Compound	Symmetry	System	Method	Remark	Result
orthorhombic YWC2	#62	-	r2SCAN	-	energy above the convex hull 6 meV/atom; cohesive energy per atom 7.21 eV/atom; total density of states (TDOS) at E_F 0.28 per eV per atom; γ_band 2.64 mJ/(mol K²); theoretical density 9.46 g/cm3; formation energy with SOC -0.370 eV/atom
InIrO4	P21/c	-	r2SCAN	-	vibrational entropy at 50 K 7.2 J/(mol K); vibrational entropy at 100 K 27.6 J/(mol K); vibrational entropy at 200 K 72.6 J/(mol K); vibrational entropy at 298 K 112.2 J/(mol K); vibrational entropy at 600 K 200.4 J/(mol K); vibrational entropy at 1000 K 273.0 J/(mol K)
tetragonal KSrAsO4·8H2O	#109	-	r2SCAN	-	vibrational entropy at 50 K 37 J/(mol K); vibrational entropy at 100 K 124 J/(mol K); vibrational entropy at 200 K 298 J/(mol K); vibrational entropy at 298 K 440 J/(mol K); vibrational entropy at 600 K 769 J/(mol K); vibrational entropy at 1000 K 1060 J/(mol K)
Au4Al:Pt,In (6 Pt_Au per 16 Au sites, 1 In_Al per 4 Al sites)	-	-	r2SCAN	it fails the test of stability	excess volume relative to the pure elements -2.67 %; heat of formation (ΔH_form) -0.324 eV/atom; E_hull (compound itself excluded from the hull) 0.12 eV/atom
orthorhombic SrNiSiGe2	#42	-	PBEsol+DMFT	-	Sommerfeld constant 4.315 mJ/(mol K²)
tetragonal La2Pt4Ga3Sn	#115	-	r2SCAN	-	energy above the convex hull 5 meV/atom; cohesive energy per atom 5.28 eV/atom; total density of states (TDOS) at E_F 0.49 per eV per atom; γ_band 11.6 mJ/(mol K²); theoretical density 11.33 g/cm3; formation energy with SOC -1.027 eV/atom
Ba2Mg4AgGe3	P-4m2	-	r2SCAN	-	energy above the convex hull 50 meV/atom; cohesive energy per atom 3.01 eV/atom; total density of states (TDOS) at E_F 0.20 per eV per atom; γ_band 4.8 mJ/(mol K²); theoretical density 4.62 g/cm3
a-B14.6Si13.8Al13.3O36.2N22.2	-	-	r2SCAN+rVV10	a learned potential made the glass	vibrational contribution to the entropy at 300 K 1.42 k_B per atom; zero-point energy per atom 112 meV/atom
Cs3Ga2S4	C2/c	-	r2SCAN+rVV10	-	energy above the convex hull 154 meV/atom; cohesive energy per atom 3.42 eV/atom; total density of states (TDOS) at E_F 0.18 per eV per atom; γ_band 3.87 mJ/(mol K²); theoretical density 3.82 g/cm3
a-WAlIrN (atomic ratio W:Al:Ir:N = 41:13:13:33)	-	-	r2SCAN	a learned potential made the glass	vibrational contribution to the entropy at 300 K 3.12 k_B per atom; zero-point energy per atom 55.0 meV/atom
MgAg2Zn2Ga2	C2/m	-	r2SCAN	-	energy above the convex hull 71 meV/atom; cohesive energy per atom 2.32 eV/atom; total density of states (TDOS) at E_F 0.26 per eV per atom; γ_band 4.27 mJ/(mol K²); theoretical density 7.24 g/cm3
cubic RhNi7	#225	-	PBEsol+DMFT	-	Sommerfeld constant 123.52 mJ/(mol K²)
monoclinic C7H6FNO4	#15	-	r2SCAN+rVV10	-	vibrational entropy at 50 K 25 J/(mol K); vibrational entropy at 100 K 68 J/(mol K); vibrational entropy at 200 K 146 J/(mol K); vibrational entropy at 298 K 213 J/(mol K); vibrational entropy at 600 K 384 J/(mol K); vibrational entropy at 1000 K 560 J/(mol K)
tetragonal Zr4RhGa	#97	-	r2SCAN	-	energy above the convex hull 12 meV/atom; cohesive energy per atom 5.72 eV/atom; total density of states (TDOS) at E_F 0.69 per eV per atom; γ_band 9.78 mJ/(mol K²); theoretical density 7.47 g/cm3
cubic ordered Hf0.5Ti0.5Cr2	#216	1/1 superlattice	PBEsol+DMFT	-	Sommerfeld constant 4.638 mJ/(mol K²)
tetragonal Ti2MoN3	#123	-	PBEsol+DMFT	-	Sommerfeld constant 10.398 mJ/(mol K²)
Ti2RuSi2	C2/m	-	PBEsol+DMFT	-	Sommerfeld constant 8.230 mJ/(mol K²)
cubic Hf3In	#223	-	PBEsol	-	wavenumber of the lowest-lying optical phonon at the Brillouin zone centre (negative if imaginary) 76.94 cm⁻¹; coefficient of linear expansion at 300 K averaged over the three principal axes 9.275 10⁻⁶/K; thermodynamic Grüneisen parameter γ_th at 300 K 1.637; C_p at 300 K 100.88 J/(mol K); standard entropy at 298.15 K 170.16 J/(mol K)
tetragonal Fe5Al4Si	#123	(110) surface, 4.0 Å thick film	PBEsol+DMFT	-	Sommerfeld constant 157.9 mJ/(mol K²)
ruarsite (RuAsS)	P21/c	-	r2SCAN	-	vibrational entropy at 50 K 2.4 J/(mol K); vibrational entropy at 100 K 14.1 J/(mol K); vibrational entropy at 200 K 44.4 J/(mol K); vibrational entropy at 298 K 68.7 J/(mol K); vibrational entropy at 600 K 117.0 J/(mol K); vibrational entropy at 1000 K 154.5 J/(mol K)
TiRuGe	P-62m	-	r2SCAN	-	energy above the convex hull 55 meV/atom; cohesive energy per atom 5.63 eV/atom; total density of states (TDOS) at E_F 0.60 per eV per atom; γ_band 4.23 mJ/(mol K²); theoretical density 8.22 g/cm3
rhombohedral SrAg2Zn9	#166	-	r2SCAN	-	energy above the convex hull 76 meV/atom; cohesive energy per atom 1.86 eV/atom; total density of states (TDOS) at E_F 0.21 per eV per atom; γ_band 6.0 mJ/(mol K²); theoretical density 7.54 g/cm3
Mg2Zn5	Ibam	-	r2SCAN	-	energy above the convex hull 73 meV/atom; cohesive energy per atom 1.61 eV/atom; total density of states (TDOS) at E_F 0.25 per eV per atom; γ_band 4.06 mJ/(mol K²); theoretical density 5.51 g/cm3
rhombohedral CaNiCuSi	#160	-	r2SCAN	-	energy above the convex hull 17 meV/atom; cohesive energy per atom 4.27 eV/atom; total density of states (TDOS) at E_F 0.38 per eV per atom; γ_band 3.60 mJ/(mol K²); theoretical density 4.56 g/cm3